Calculated properties

* RhBi2 [P21/c]: r2SCAN+SOC (remark: The undoped crystal's own electrons and holes change the coefficient by 10 μV/K or more up to 10²⁰ per cm³ at 300 K, up to 10²¹ at 600 K and up to 10²¹ at 900 K, and the second set's often at heavier doping and lower temperature too. Those values, of which some even have their sign reversed, hang on the overlap, and on giving electrons and holes the same relaxation time. HSE06 gives these bands no gap) undoped Seebeck coefficient at 300 K 18 μV/K, undoped Seebeck coefficient at 600 K 0 μV/K, undoped Seebeck coefficient at 900 K -13 μV/K
* PtSe [P4₂/mmc]: HSE06+SOC intrinsic S_aa(600 K) -191 μV/K, intrinsic S_aa(900 K) -136 μV/K, intrinsic S_cc(600 K) 377 μV/K, intrinsic S_cc(900 K) 180 μV/K